Simulation summary

Within r2SCAN, MgHf2Pt3 (Imma) is found to have a formation energy of -1.04 eV/atom.